Calculated properties

| Crystal | Symmetry | Case | Functional | Remark | Result |
|---|---|---|---|---|---|
| α-Al2O3 | R-3c | Cl on O's site next to interstitial H | r2SCAN meta-GGA | - | metastable transition level above valence band (+2/+1) 5.29 eV; metastable transition level above valence band (+1/0) 3.37 eV |
| monoclinic ZrO2 | - | H–N defect pair (H(i)–N(O)) | r2SCAN meta-GGA | N_O–H_i(+5) may not be converged | metastable transition level above valence band (+5/+4) 0.60 eV |
| cubic Sc2O3 | Ia-3 | vacancy of Sc next to interstitial H | PBE0 | - | metastable transition level above valence band (0/-1) 1.88 eV; metastable transition level above valence band (-1/-2) 1.87 eV |
| ZnO | - | vacancy–In defect pair (Va(O)–In(Zn)) | HSE06 hybrid DFT | - | metastable transition level above valence band (+3/+2) 0.89 eV; metastable transition level below conduction band (+3/+2) 1.64 eV; metastable transition level above valence band (+2/+1) 0.51 eV; metastable transition level below conduction band (+2/+1) 2.02 eV |
| β-Si3N4 | - | C-for-Si substitution (C(Si)) | PBE0 | C_Si(-4) can rearrange into a lower defect; some electrons of C_Si(-4) may be the host's own; C_Si(-4) may not be converged | metastable transition level above valence band (-3/-4) 5.77 eV |
| GaN | - | S–F defect pair (S(N)–F(N)) | r2SCAN meta-GGA | - | metastable transition level above valence band (+3/+2) 1.49 eV; metastable transition level above valence band (+2/+1) 1.01 eV |
| GaAs | - | O–O defect pair (O(As)–O(As)) | r2SCAN meta-GGA | - | metastable transition level above valence band (+2/+1) 0.28 eV |